Calculated properties

At the PET-OMAD-S (machine-learned potential) level, FeSi-type BeAu shows a unit cell volume (Z = 4) of 100.9 Å³. According to HSE06 hybrid DFT, LuTeCl (P4/nmm, no. 129) has a unit cell volume of 146.2 Å³ and a number of formula units Z of 2. According to r2SCAN+rVV10, ZnLi$_6$Ge$_3$Te$_2$S$_8$ (C2, no. 5) has a unit cell volume (40 atoms) of 859.2 Å³. At the r2SCAN meta-GGA level, CoMg$_6$Ge$_2$H$_7$ (P-3m1, no. 164) shows a unit cell volume (Z = 1) of 197.4 Å³. According to r2SCAN meta-GGA, NbZr$_4$N$_5$ (I4/m, no. 87) has a unit cell volume (20 atoms) of 235.8 Å³. At the r2SCAN+rVV10 level, Sr2YAlTe5 (Cmc21) shows a unit cell volume (36 atoms) of 1191 Å³. At the PET-OMAD-S (machine-learned potential) level, full-Heusler SnPd$_2$Sc shows a unit cell volume of 273.3 Å³, a number of formula units Z of 4 and a volume per atom of 17.08 Å³. At the r2SCAN meta-GGA level, HfTa2Ga4 (I4/mmm) shows a unit cell volume (Z = 2) of 234.8 Å³ and a volume per atom of 16.77 Å³.